First-principles data

## Be2 Cd1 Se3 (Cmc21), temperature: 300
r2SCAN+rVV10 results
c-axis lattice thermal conductivity at 300 K from the Boltzmann transport equation with r2SCAN: 12.10 W/mK

## In1 Mg2 O6 Sb1 (R3), temperature: 300, grain: 20
r2SCAN results
c-axis lattice thermal conductivity at 300 K from the Boltzmann transport equation with r2SCAN: 10.53 W/mK